DFT results

r²SCAN predicts that La2NiN3 in Immm, No. 71 has a d ln M/d ln V of 0.38 and a hydrostatic bulk modulus of 154 GPa.
r2SCAN+rVV10 gives Ni5AlTe2 in I4/mmm, No. 139 a d ln M/d ln V of 4.51 and a hydrostatic bulk modulus of 45.5 GPa.